Computed values

According to GGA-PBE, half-Heusler LuPtBi has a cell volume per atom of 25 Å³/atom.

According to r²SCAN, CaAg3Au in I4mm has an unscreened free-carrier plasma energy ħω_p of 5.49 eV, a minimum unscreened ħω_p over polarizations of 4.77 eV, an energy of the lowest plasmon mode of 7.44 eV, a quasi-static Q_LSPR (−ε1/ε2) at 633 nm of 0.81, a total solar absorptance of an opaque surface of 29 % and a visible transmittance T_vis at a film thickness of 10 nm of 39 %.

At the r²SCAN level, BaRu4B4 in #86 shows a density of states at the Fermi level of 0.73 per eV per atom.

At the r²SCAN level, Y2CoAl8 in #123 shows a CIELAB lightness L* of 79, a CIELAB a* (+ red, − green) of -1, a colour coordinate b* of 1 and a colour coordinate C* (CIELAB) of 1.

According to r2SCAN+rVV10, Na3PtSb2 in #71 has an unscreened free-carrier plasma energy ħω_p of 2.88 eV, a minimum unscreened ħω_p over polarizations of 1.25 eV, an energy of the lowest plasmon mode of 1.05 eV, an energy width of the transparent range above the plasmon of 0.00 eV, a total solar absorptance of an opaque surface of 63 % and a visible transmittance T_vis at a film thickness of 10 nm of 35 %.

At the r2SCAN with HSE06 band edges level, a Sn monovacancy in MgBeSn2P4 in #82 (Wyckoff 2d, x = 0, y = 0.5, z = 0.75) (remark: further charges may be stable) shows an E(+2/+1) - E_VBM of 0.15 eV, an E_CBM - E(+2/+1) of 1.73 eV, an E(+1/0) - E_VBM of 0.23 eV and an E_CBM - E(+1/0) of 1.65 eV.

According to r2SCAN+rVV10, La6As3P2O in C2/m has a minimum La–O interatomic distance of 2.81 Å, a minimum La–P interatomic distance of 2.92 Å and a minimum La–As interatomic distance of 3.00 Å.

According to r2SCAN+SOC, holes in ordered W0.5Mo0.5Se1.5S0.5 in #187 (remark: The undoped crystal's own electrons and holes change the coefficient by 10 μV/K or more up to 10¹⁸ per cm³ at 600 K and up to 10¹⁹ at 900 K, and the second set's often at heavier doping and lower temperature too. Those values, of which some even have their sign reversed, hang on the gap, and on giving electrons and holes the same relaxation time. r2SCAN usually makes a gap too narrow. HSE06 gives these bands a gap of 0.79 eV) has a Seebeck coefficient α for a doping density of 1e+18/cm³ at 600 K of 483 μV/K, a Seebeck coefficient α for a doping density of 1e+19/cm³ at 600 K of 363 μV/K, a Seebeck coefficient α for a doping density of 1e+20/cm³ at 600 K of 184 μV/K and a Seebeck coefficient α for a doping density of 1e+21/cm³ at 600 K of 72 μV/K.

According to r²SCAN, MgSnPAs in #24 has a wavenumber of the lowest-lying optical phonon at the Brillouin zone centre (negative if imaginary) of 79.15 cm^-1, an average lattice thermal conductivity at 300 K of 13.28 W/(m K) and an isotopically pure lattice thermal conductivity κ_pure at 300 K, averaged over x, y and z of 13.70 W/(m K).

According to r²SCAN, Hf2Ni4AlSi3 in #115 has a bulk elastic modulus of 184 GPa.

At the r²SCAN level, the (011) facet of Sc3CS2 in #71 (top layer Sc, then C) shows an E_vac − EF of 3.1 eV.

According to HSE06+SOC, electrons in LiH2PO4 in #33 has a Seebeck coefficient α for a doping density of 1e+18/cm³ at 900 K of -560 μV/K, a Seebeck coefficient α for a doping density of 1e+19/cm³ at 900 K of -363 μV/K and a Seebeck coefficient α for a doping density of 1e+20/cm³ at 900 K of -177 μV/K.